Cs2PbI2Cl2 [I4/mmm, #139]
functional: r2SCAN+rVV10
net moment: 0.0 μB/atom

GdMn2 [Cmcm, #63]
functional: r2SCAN
net moment: 1.5 μB/atom
expt.: GdMn2 (Fd-3m): saturation moment per atom 0.933 μB

CsCaSb [P63/mmc, #194]
functional: r2SCAN+rVV10
net moment: 0.0 μB/atom

Li3Be2(N3)N2 [Pc, #7]
functional: r2SCAN
net moment: 0.0 μB/atom